First-principles data

Compound  Symmetry  Functional  Remark  Net magnetic moment per formula unit [μB]
UB4  P4/mbm  r²SCAN0  in its own antiferromagnetic order  0.00
Cu₃LaPb₂O₇  Pmmm, #47  r²SCAN  -  0.00